Simulation summary

* InGa2AlO6 [C2/c], (110) surface: HSE06, as a correction to r2SCAN+rVV10 (remark: about 0.6 eV more on a face of like energy) surface HSE06 ionisation potential (IP) 7.89 eV, HSE06 electron affinity of the most stable surface 4.00 eV